Calculated properties

Pd$_{7}$Tl [Fm$\bar{3}$m]
functional: OFR2
unit cell volume (32 atoms): 492.6 Å³